formula  symmetry  theory  stiffness matrix element C11 [GPa]  stiffness matrix element C12 [GPa]  stiffness matrix element C13 [GPa]  stiffness matrix element C22 [GPa]  stiffness matrix element C23 [GPa]  stiffness matrix element C33 [GPa]
MnSnF₄  #15  r²SCAN+U  126  48.5  60.1  85.6  44.7  94.4